DFT results

ordered Cd0.125Zn0.875Se [F-43m], aluminum dopant on a zinc site (Al(Zn)), 24g site at (0.0, 0.25, 0.25), under growth conditions most favorable to the defect by r²SCAN with HSE06 band edges (remark: further charges may be stable) -> formation energy (E_F = E_g/2) -0.30 eV
C14H8N2 [P2_1/c] by r²SCAN+rVV10 -> electron effective mass 3.30 m₀
Rh2Sc7Te2 [Imm2] by r²SCAN -> DOS at E_F with SOC 0.74 per eV per atom
Sc7Si2Te2 [Imm2] by r²SCAN -> DOS at E_F with SOC 0.59 per eV per atom
SrCl2·2H2O [C2/c] by r²SCAN+rVV10 -> elastic stiffness C44 28.2 GPa, elastic stiffness C55 13.0 GPa, elastic stiffness C66 5.9 GPa, elastic stiffness C15 3.8 GPa, elastic stiffness C25 0.6 GPa, elastic stiffness C35 -1.8 GPa
Mg2YSi2 [P4/mmm] by r²SCAN -> ρ × λ (worst axis) 31.2 ×10⁻¹⁶ Ω m²
C2INO [P-1] by HSE06+D3 -> volume 23.0 Å^3/atom
AgGaTe2 [R3m] by r²SCAN+rVV10 -> average on-site force constant of Ag 71 N/m, average on-site force constant of Ga 94 N/m, average on-site force constant of Te 108 N/m
Ti3CrPt12 [P4/mmm], neutral Pt vacancy (site 3 of 5), 32-atom cell by MS1 -> density of states within about 0.4 eV of the Fermi energy 0.557 states/eV per atom, degree of spin polarisation around E_F 29.59 %, net spin magnetic moment per cell 7.055 μ_B, largest local spin magnetic moment μ_spin 3.397 μ_B
IrNbSe4 [Pmn2_1] by r²SCAN+rVV10 shifted to the HSE06 gap -> calculated onset–gap separation (E_onset − E_gap) 0.05 eV, photon energy hν at the 10 per micron onset of direct absorption 0.77 eV, α_dir(589 nm) 15 per μm, ideal PCE at 0.5 μm absorber thickness (direct transitions only) 15.6 %
In2BiLaTe4 [P2/m] by r²SCAN+rVV10 -> average phonon frequency 74 cm⁻¹, θ_D (from mean phonon frequency) 142 K, largest gap in the phonon spectrum 0 cm⁻¹, E_ZPE 13.8 meV per atom, specific heat at constant volume at 298 K 0.181 kJ/(kg K)
RbSe [Immm], keeping the KSe lattice by evGW@r²SCAN -> calculated smallest valence-to-conduction band gap at the same k-point 4.292 eV